Within DFT (PBEsol), YZrPt in P4/nmm is found to have a volume of the unit cell (6 atoms) of 141.5 Å³ and a volume per atom of 23.59 Å³.

Ta₃NbRu₂ in Amm2 was studied in DFT (LDA), where its unit cell volume equals 190.4 Å³, its number of formula units Z equals 2 and its volume per atom equals 15.87 Å³.

ordered SrHgP₀.₅As₀.₅ in P6̄m2 was studied in rMS-RPBEl, where its cell volume equals 164.7 Å³ and its number of atoms in the cell equals 6.

AlN in F-43m was studied in revPBE, where its unit cell volume (Z = 4) equals 85.66 Å³ and its volume per atom equals 10.71 Å³.

ScPtBi in F4̄3m was studied in DFT (r2SCAN), where its unit cell volume equals 273.0 Å³ and its number of formula units Z equals 4.

Hg₃ZnSeTe₃ in Cm was studied in SOGGA, where its unit cell volume equals 495.2 Å³, its number of formula units Z equals 2 and its volume per atom equals 30.95 Å³.

Sc₂NiSb in Amm2 was studied in hybrid DFT (HSE06), where its cell volume (Z = 2) equals 160.3 Å³.

Within revTPSS, HfTiAsSb in P6₃mc is found to have a unit cell volume of 163.5 Å³, a number of formula units Z of 2 and a volume per atom of 20.44 Å³.

Within MACE-MPA-0 (machine-learned potential), PbSb₂O₃S₃ in Cm is found to have a unit cell volume of 361.6 Å³ and a number of atoms in the cell of 18.

Ag₈In₃Sn in R3m was studied in PET-MAD-S 1.6 (machine-learned potential), where its unit cell volume (hexagonal axes) equals 727.8 Å³ and its number of atoms in the cell equals 36.

NiCuTe in P4/nmm was studied in DFT (r2SCAN), where its cell volume equals 95.68 Å³, its number of formula units Z equals 2 and its volume per atom equals 15.95 Å³.

Within DFT (r2SCAN), Sc₂RuGe in P4/mmm is found to have a unit cell volume of 69.76 Å³ and a number of formula units Z of 1.